Calculated properties

Al2 Cu1 La1 Zn1 (I-4m2) was studied in PET-MAD-S 1.6 (machine-learned potential), where its formation energy per atom equals -0.43 eV atom⁻¹.

Within HSE06 hybrid DFT, the (V<sub>In</sub> + N<sub>P</sub>) complex in zinc blende InP (F-43m) (remark: N_P–v_In can rearrange into a lower defect; shallow levels aren't counted) is found to have a q<sub>min</sub> (most negative stable charge) of -3 e.

Ba1 O8 Sr2 V2 (R-3m) was studied in r2SCAN meta-GGA, where its E_above_hull equals 0.0 meV atom⁻¹, its cohesive energy equals 6.03 eV atom⁻¹ and its crystallographic density D<sub>x</sub> equals 4.77 g/cm³.

Ge3 Ir4 Mg1 Sr2 (P-4m2) was studied in r2SCAN meta-GGA, where its average interband contribution to Im(ε) in the 800–2500 nm range equals 31.

Within r2SCAN+rVV10, C<sub>3</sub>H<sub>9</sub>Al<sub>3</sub>NO<sub>14</sub>P<sub>3</sub> (Cc) is found to have a number of electrons in occupied 2p states per N atom of 2.8, an occupied N 2p band centre relative to the VBM of -3.82 eV, a number of electrons in occupied 1s states per H atom of 0.6, an occupied H 1s band centre relative to the VBM of -4.89 eV, a number of electrons in occupied 3p states per Al atom of 0.7 and an occupied Al 3p band centre relative to the VBM of -5.40 eV.

F<sub>O</sub> in scheelite-type LaAsO<sub>4</sub> was studied in r2SCAN with HSE06 band edges, where its ZPL (h⁺ capture at q = -1) equals 3.19 eV, its reorganization energy for hole capture by the q = -1 defect equals 1.27 eV, its ⟨ħω⟩ (h⁺ capture, initial q = -1) equals 62 meV, its lower bound on the HR factor for hole capture at charge -1 equals 20.5, its ΔE<sub>b</sub> (classical, nonradiative hole capture, q = -1) equals 0.72 eV and its peak emission energy E<sub>em</sub> for hole capture at charge -1 (if radiative) equals 1.91 eV.

Mg1 S2 Zn1 (R3m) (bands: hse06, direction: fastest, kelvin: 300, field: 100, length: 50) was studied in ensemble Monte Carlo (on r2SCAN's valleys corrected by HSE06), where its maximum of the electron velocity–field curve equals 1.90 10⁷ cm/s, its field required for 90% of maximum electron velocity equals 82 kV/cm, its electric field at peak electron drift velocity equals 110 kV/cm, its drop in electron drift velocity from its peak to its value at twice the peak field equals 28 %, its electron drift velocity v<sub>d</sub> at E = 100 kV/cm equals 1.88 10⁷ cm/s and its average electron energy at 100 kV/cm equals 0.247 eV.

Within HSE06 + spin-orbit coupling, electrons as charge carriers in cubic LaAlO<sub>3</sub> is found to have a Seebeck coefficient α for a doping density of 1e+18/cm³ at 300 K of -453 uV/K, a Seebeck coefficient α for a doping density of 1e+19/cm³ at 300 K of -259 uV/K, a Seebeck coefficient α for a doping density of 1e+20/cm³ at 300 K of -96 uV/K and a Seebeck coefficient α for a doping density of 1e+21/cm³ at 300 K of -23 uV/K.

Within r2SCAN+rVV10 with HSE06 band edges, Si<sub>i</sub> in Ge2 S4 Si1 (P2<sub>1</sub>/c) (remark: further charges may be stable) is found to have a spectral width of the emission at T = 300 K (h⁺ capture, initial q = -2) of 0.34 eV.

Within r2SCAN meta-GGA, shimazakiite-4O (Ca<sub>2</sub>B<sub>2</sub>O<sub>5</sub>) is found to have a √⟨u²⟩ per Cartesian component for Ca at 0 K of 0.047 Å, a √⟨u²⟩ per Cartesian component for B at 0 K of 0.054 Å and a √⟨u²⟩ per Cartesian component for O at 0 K of 0.060 Å.

Within GGA-PBEsol, Co3 Ni1 Pd4 (Pmm2) (-0.5% uniaxial deformation along [010]) is found to have a maximum distance from Pd to its first-shell neighbors of 2.699 Å and an avg. transverse strain ε<sub>T</sub> of 0.151 %.

Within r2SCAN meta-GGA, Rb2KTmF6 (C2/m) is found to have an atomic volume of 19.3 Å³ per atom.